First-principles data

Al₃ScN₄ [Pmn2₁, orthorhombic] / PBEsol's bands and phonons, by Fröhlich's formula / Fröhlich coupling α of the more strongly coupled carrier: 2.2